Simulation summary

Q: What does DFT-r2SCAN give for CuPO3 [R-3]?
A: The average volume per atom is 15 A^3/atom.

Q: What does DFT-PBEsol give for ZrMnGaC [P-6m2]?
A: The formation energy from the elements is -0.4 eV atom⁻¹.